## HGaO2 (space group Pnnm)
DFT (r2SCAN) results
volume of the unit cell (Z = 2): 61.67 Å³
volume per atom: 7.709 Å³

## PrSmSi (space group No. 139)
r2SCAN+rVV10 results
volume of the unit cell: 330.5 Å³
number of formula units Z: 4
volume per atom: 27.54 Å³

## Ti4CrMoN6 (space group No. 12)
CHGNet 0.3.0 (machine-learned potential) results
volume of the unit cell (Z = 2): 229.9 Å³

## Y2Ni4GaSi3 (space group No. 115)
DFT (r2SCAN) results
volume of the unit cell: 149.6 Å³
number of atoms in the cell: 10

## Ba6SnNb4O18 (space group R-3m)
hybrid DFT (HSE06) results
volume of the unit cell (hexagonal axes): 1240 Å³
number of formula units Z: 3

## TaVO5 (space group No. 10)
PET-MAD-S 1.6 (machine-learned potential) results
volume of the unit cell (Z = 2): 178.1 Å³
volume per atom: 12.72 Å³

## Br3F (space group No. 36)
r2SCAN+D3(BJ) results
volume of the unit cell (16 atoms): 443.5 Å³
volume per atom: 27.72 Å³

## Mn3SnC (space group No. 63)
DFT (PBEsol) results
volume of the unit cell: 245.1 Å³
number of atoms in the cell: 20

## WPdSi (space group No. 62)
DFT (PBE) results
volume of the unit cell: 177.1 Å³
number of atoms in the cell: 12

## Na2Cu3O4 (space group Pnma)
DFT (r2SCAN) results
volume of the unit cell (36 atoms): 436.3 Å³

## CuHg2GaTeS3 (space group No. 1)
hybrid DFT (HSE06) results
volume of the unit cell: 193.9 Å³
number of atoms in the cell: 8
volume per atom: 24.23 Å³

## NaCl-type ScAs
SCAN results
volume of the unit cell (Z = 4): 163.5 Å³

## InGa5N6 (space group No. 156)
DFT (PBEsol) results
volume of the unit cell (12 atoms): 144.2 Å³

## BaCu2O4 (space group P4/mbm)
r2SCAN+U results
volume of the unit cell: 222.6 Å³
number of atoms in the cell: 14

## Fe4Al3GaGe4 (space group No. 107)
AM05 results
volume of the unit cell: 335.8 Å³
number of atoms in the cell: 24

## TlSiS3 (space group No. 162)
DFT (LDA) results
volume of the unit cell (10 atoms): 213.0 Å³
volume per atom: 21.30 Å³

## Al2In6Sb7As (space group No. 8)
PET-OMAD-S (machine-learned potential) results
volume of the unit cell (32 atoms): 1031 Å³

## Zr2RhGa (space group No. 47)
PET-OMat-S (machine-learned potential) results
remark: doubtful: it relaxed to a cell whose proportions differ from the given one's by over 8%
volume of the unit cell: 73.52 Å³
number of formula units Z: 1

## Sc2O3 (space group R-3c)
SCAN results
volume of the unit cell (hexagonal axes, Z = 6): 348.3 Å³

## TiNi2Pb (space group No. 225)
optB88-vdW results
volume of the unit cell: 240.1 Å³
number of formula units Z: 4
volume per atom: 15.00 Å³

## Ti4WN4 (space group No. 87)
DFT (r2SCAN) results
volume of the unit cell: 186.7 Å³
number of formula units Z: 2

## In2TeSe (space group P3m1)
r2SCAN+rVV10 results
volume of the unit cell: 260.8 Å³
number of formula units Z: 2

## CdMgCl4 (space group No. 82)
MACE-MPA-0 (machine-learned potential) results
remark: doubtful: it relaxed to a cell whose proportions differ from the given one's by over 8%
volume of the unit cell: 416.0 Å³
number of atoms in the cell: 12

## WPt2Cu (space group No. 65)
DFT (PBEsol) results
volume of the unit cell: 113.4 Å³
number of formula units Z: 2
volume per atom: 14.17 Å³

## Hg4ZnS2Se3 (space group No. 44)
AM05 results
volume of the unit cell: 532.7 Å³
number of formula units Z: 2

## BaCaTaN3 (space group No. 15)
DFT (r2SCAN) results
volume of the unit cell (Z = 4): 392.9 Å³

## AlB2-type TiB2 (space group No. 191)
DFT (PBEsol) results
volume of the unit cell: 25.15 Å³
number of formula units Z: 1
volume per atom: 8.383 Å³

## TaSn2S6 (space group R-3)
rVV10 results
volume of the unit cell (hexagonal axes): 628.4 Å³
number of atoms in the cell: 27
volume per atom: 23.27 Å³

## CaO
DFT (r2SCAN) results
volume of the unit cell (Z = 4): 111.2 Å³
volume per atom: 13.90 Å³

## VHfCN (space group No. 129)
BEEF-vdW results
volume of the unit cell: 85.65 Å³
number of atoms in the cell: 8

## Co2IrNi (space group P4/mmm)
DFT (PBEsol) results
volume of the unit cell (4 atoms): 45.61 Å³

## MgO
PW91 results
volume of the unit cell (Z = 4): 78.31 Å³